Simulation summary

SrIrIn3 (space group P21/m); DFT (r2SCAN); real part of the dielectric function at 633 nm -4.1; imaginary part of the relative permittivity at 633 nm 14
Ca3Pt7Au2 (space group No. 166); DFT (r2SCAN); real part of the dielectric function at 633 nm -8.6; imaginary part of the relative permittivity at 633 nm 23